Calculations on YSrS₂ (space group R-3m) with r2SCAN yield an unscreened free-electron (Drude) plasma energy of 4.51 eV, an unscreened plasma energy (minimum over polarisation directions) of 3.92 eV, a lowest volume plasmon energy Ep of 2.17 eV, an optical transparency window width ΔE above the plasmon of 1.79 eV, a −ε1/ε2 at 633 nm of 1.1 and an absorptance averaged over the solar spectrum in the opaque limit of 47 %.
Calculations on Ti2O3 (space group Pbca) (gap: own, wavelength: 880, thickness: 30) with r²SCAN+U with independent particles and r²SCAN+U's gap, where absorption reaches 1 per μm yield an E(α = 1 μm⁻¹) of 1.26 eV.
Calculations on a V_Si center in Ca₅Si₂N₆ (space group C2/m) (4i, frac. coords. 0.33 0 0.43, growth conditions minimizing the defect's E_form) with r²SCAN with HSE06 band edges yield a defect formation energy of the +4 charge state for EF at the valence band edge of 1.52 eV, a defect formation energy of the +2 charge state for EF at the valence band edge of 1.05 eV, a defect formation energy of the +1 charge state for EF at the valence band edge of 2.53 eV, a defect formation energy of the -1 charge state for EF at the valence band edge of 5.94 eV, a defect formation energy of the -2 charge state for EF at the valence band edge of 7.90 eV and a defect formation energy of the -3 charge state for EF at the valence band edge of 9.23 eV.
With r²SCAN+U, we obtain for α-Cr₂SrO₄ (600 K) a median speed of the phonons responsible for heat conduction along the easiest heat-flow direction of 3.1 km s⁻¹ and a median lifetime of phonons carrying heat along the best-conducting direction of 2.9 ps.
Calculations on ZrTeO5 (space group C2/c) (at 600 K) with r2SCAN yield a median speed of the phonons responsible for heat conduction along the easiest heat-flow direction of 5.2 km s⁻¹ and a median lifetime of phonons carrying heat along the best-conducting direction of 2.8 ps.
Calculations on Sr4LaY3Te8 (space group R-3m) with r²SCAN+rVV10 yield a mean Sr Bader volume of 20.2 Å³, a mean La Bader volume of 24.3 Å³, a mean Y Bader volume of 17.8 Å³ and a mean Te Bader volume of 46.2 Å³.
With r²SCAN+rVV10, we obtain for non-crystalline Hf₀.₇₅Si₀.₁₃Ge₀.₁₂O₂ (remark: a learned potential made the glass) a ⟨Z*⟩ of Ge of 3.65 e, a ⟨Z*⟩ of Hf of 4.89 e, a ⟨Z*⟩ of O of -2.29 e and a ⟨Z*⟩ of Si of 3.58 e.
Calculations on V4FeRh4 (space group I4/mmm) with r²SCAN + spin-orbit coupling yield an orbital moment per V atom (M ∥ c) of -0.006 μ_B, an orbital moment per Rh atom (M ∥ c) of 0.011 μ_B, a local orbital moment on V for spin quantisation along the a axis of -0.012 μ_B and a local orbital moment on Rh for spin quantisation along the a axis of 0.010 μ_B.
Calculations on Sn₂Cd₃MgO₈ (space group Pm) with r²SCAN+D3(BJ)-ATM yield a volume per atom of 12.1 Å3/atom.
With HSE06, we obtain for a S_O center in Sr₄O₄Se₃ (space group Pm) (1b site (0.67, 0.5, 0.33)) an E(+2/0) - E_VBM of 0.70 eV and an E_CBM - E(+2/0) of 2.66 eV.
Calculations on CrFr₃H₆ (space group Fm-3m) with r2SCAN yield an E_f of -0.23 eV/atom.
Calculations on Au₂PtMg₃Sc₃ (space group P-62m) with r2SCAN yield a D(EF) of 0.77 per eV per atom.
Calculations on Ti₄N (space group Pm-3m) with vdW-DF2 yield a density of states N(E) averaged over approximately EF ± 0.4 eV of 1.023 states/eV per atom.
With r²SCAN+rVV10, we obtain for orthorhombic TiGe₂(111) grown on rhombohedral NaN₃(11-20) (remark: this method failed a lab check: work of separation) an ideal work of separation of 0.316 J m-2.
With r2SCAN, we obtain for ordered V₃Ga₀.₅Al₀.₅ (space group Amm2) a bulk modulus K of 154 GPa.
With r2SCAN, we obtain for GaBa₄SbO₈ (space group Cmmm) a second-order elastic constant C11 of 179 GPa, a second-order elastic constant C12 of 72.8 GPa, a second-order elastic constant C13 of 32.9 GPa, a second-order elastic constant C22 of 190 GPa, a second-order elastic constant C23 of 70.9 GPa and a second-order elastic constant C33 of 181 GPa.
Calculations on NbSi₅C₆ (space group P3m1) with r2SCAN yield a min. optical phonon freq. at Γ (imag. as negative) of 39.97 cm-1.
With r2SCAN, we obtain for Cd₂NaRbP₂ (space group P4mm) (lattice parameters set to RbNaMg₂P₂ values) a min. optical phonon freq. at Γ (imag. as negative) of 74.35 cm-1.
Calculations on the (11-20) facet of BiSrO₃ (space group R-3) (9.1 Å thin film) with HSE06 yield a ⟨dNN⟩ of 2.145 Å, a height difference between the highest and lowest nuclei in the film of 7.863 Å and a shortest interatomic distance of 2.004 Å.
Calculations on interstitial Sb in Ca2Sb2O7 (space group Imma) with r²SCAN with HSE06 band edges (remark: further charges may be stable) yield a ZPL (e⁻ capture at q = +5) of 2.42 eV, an E_rel (e⁻ capture at q = +5) of 1.22 eV, an avg. phonon energy (e⁻ capture at q = +5) of 44 meV, a lower bound on the Huang–Rhys factor S for electron capture in charge state +5 of 28.0, a classical electron capture barrier ΔEb (initial charge +5) of 0.30 eV and a PL peak position for radiative electron capture by the +5 charge state of 1.20 eV.
Calculations on In₃AgTi₂ (space group P4/mmm) with r2SCAN yield a mean Ti Bader volume of 14.0 Å³, a mean Ag Bader volume of 19.4 Å³ and a mean In Bader volume of 22.7 Å³.
With r2SCAN, we obtain for Al₆RhSi₂ (space group P-62m) a mean atoms-in-molecules (AIM) charge on Rh of -4.44 e, a mean atoms-in-molecules (AIM) charge on Al of 1.60 e and a mean atoms-in-molecules (AIM) charge on Si of -2.57 e.
Calculations on Mg3Hg2ZnS6 (space group P3m1) (on the lattice of Cd3Hg2ZnS6) with PET-OMAD-S (machine-learned potential) yield a min. optical phonon freq. at Γ (imag. as negative) of 23.81 cm-1.
Calculations on the Se 3d5/2 core level of tetradymite-type Bi₂Te₂Se (space group R-3m) with HSE06 yield a VBM-referenced binding energy (BE) of 52.48 eV.